Simulation summary

crystal & symmetry & method & coefficient of the T-linear term in the electronic heat capacity [mJ/(mol K²)] \\
\hline
RhPt$_{2}$Al$_{4}$ & R$\bar{3}$m, no. 166 & PBEsol+DMFT & 2.289 \\